[at 0 K, r²SCAN] AuAlSeS (space group No. 160): largest clamped Pockels coefficient r = 0.62 pm/V, largest clamped n³r over the permittivity along the field = 1.12 pm/V, clamped n³r in the best direction = 11.3 pm/V